crystal  symmetry  theory  ΔE_hull [meV/atom]  cohesive energy (E_coh) [eV atom⁻¹]  D(EF) [per eV per atom]  γ_band [mJ/(mol K²)]  calculated density [g cm⁻³]  energy of formation including the spin-orbit interaction [eV atom⁻¹]
intermetallic PdPt2Ga2  R-3m  r2SCAN meta-GGA  58  4.84  0.20  2.35  14.15  -0.580